Compound, Symmetry, System, Functional, Remark, Result
AgPt2Fe, No. 123, -, DFT (LDA), -, orbital moment of the most magnetic element 0.073 μB
CuPt4CoRu2, No. 123, biaxially strained by -1% in the (001) plane, DFT-r2SCAN, doubtful, "orbital moment of the most magnetic element 0.077 μB; energy relative to the unstrained cell 2.515 meV/atom; mean in-plane stress, positive in tension -2.795 GPa"